DFT results

SiC (space group P-6m2); GFN1-xTB (tight binding); unit cell volume: 46.66 Å³; number of formula units Z: 2
orthorhombic Ag2SnSe2Te (space group Cmc2_1); PBEsol; volume of the conventional unit cell: 688.3 Å³; number of atoms in the cell: 24
Ag7In (space group Fmmm); OFR2; unit-cell volume (Z = 4): 553.6 Å³
monoclinic In2AlAs2Sb (space group Cm); r2SCAN; unit cell volume: 341.8 Å³; number of formula units Z: 2
L10 CoNi (space group P4/mmm); PBEsol; volume of the conventional unit cell: 20.73 Å³; number of formula units Z: 1
Cu2ZnSiTeS3 (space group Cm); HSE06; unit-cell volume (16 atoms): 323.4 Å³; volume per atom: 20.21 Å³
hexagonal ScOs2 (space group P6_3/mmc); PET-MAD-S 1.6 (machine-learned potential); cell volume V: 197.6 Å³; number of atoms in the cell: 12
CdPd5Zn2 (space group P42/mmc); r2SCAN; cell volume V: 241.0 Å³; number of atoms in the cell: 16